- CoCuAl (space group P3m1): EAM (force field) conventional cell volume (Z = 2) 78.55 Å³, volume per atom 13.09 Å³
- L12 YIn3: GGA-PBEsol conventional cell volume (Z = 1) 95.18 Å³
- Sb4Se3 (space group R-3m): r²SCAN+D4 conventional cell volume (hexagonal axes) 1205 Å³, number of formula units Z 6
- ZrTiIr2As2 (space group P-4m2): HSE conventional cell volume 107.4 Å³, number of atoms in the cell 6
- Zr6Al2P (space group P-62m): r²SCAN+D3(BJ) conventional cell volume (Z = 1) 181.4 Å³
- La3Pt6CuAu2 (space group C2/m): r²SCAN conventional cell volume 461.0 Å³, number of formula units Z 2
- Cs2AgVSe4 (space group Fddd): r²SCAN+rVV10 conventional cell volume 2118 Å³, number of formula units Z 8
- TiSi2C3 (space group Imm2): r²SCAN conventional cell volume 135.0 Å³, number of formula units Z 2
- chalcopyrite CuGaSe2: r²SCAN conventional cell volume (Z = 4) 349.4 Å³, volume per atom 21.84 Å³
- Nb3V2Te4 (space group C2/m): GGA-PBEsol conventional cell volume (Z = 2) 363.1 Å³
- TiNb2Sb (space group P42/mmc): r²SCAN+rVV10 conventional cell volume 144.1 Å³, number of atoms in the cell 8, volume per atom 18.01 Å³
- SrLa2AlN (space group P4/mmm): GGA-PBEsol conventional cell volume (5 atoms) 130.3 Å³, volume per atom 26.07 Å³
- InGa2N2As (space group Imm2): GGA-PBEsol conventional cell volume (Z = 2) 190.9 Å³
- SnSi2GeO8 (space group P2): rigid-ion Morse (force field) (remark: doubtful: it relaxed to a cell whose proportions differ from the given one's by over 8%) conventional cell volume 117.3 Å³, number of formula units Z 1
- Hf2S3Se (space group P-3m1): r²SCAN+D3(BJ) conventional cell volume 275.8 Å³, number of formula units Z 2
- solid hydrogen peroxide (HO): vdW-DF-cx conventional cell volume 113.3 Å³, number of atoms in the cell 16, volume per atom 7.079 Å³
- TiCrAs2 (space group P-6m2): GGA-PBEsol conventional cell volume 257.9 Å³, number of atoms in the cell 16
- La8As3PSe4 (space group C2): r²SCAN conventional cell volume (32 atoms) 924.8 Å³
- Mn2Fe3Co5 (space group P4/mmm): GGA-PBEsol conventional cell volume (Z = 1) 102.1 Å³
- SnC (space group P63mc): PET-OMat-S (machine-learned potential) conventional cell volume (Z = 6) 196.8 Å³, volume per atom 16.40 Å³
- BaAlSnBi (space group I4/mmm): GGA-PBE conventional cell volume 517.6 Å³, number of atoms in the cell 16
- HgCrO4 (space group P21/c): r²SCAN conventional cell volume 346.6 Å³, number of atoms in the cell 24
- YZr2NbO8 (space group Fmm2): r²SCAN conventional cell volume (Z = 4) 567.4 Å³
- PdCaF6 (space group R-3): GGA-PBEsol conventional cell volume (hexagonal axes) 351.7 Å³, number of atoms in the cell 24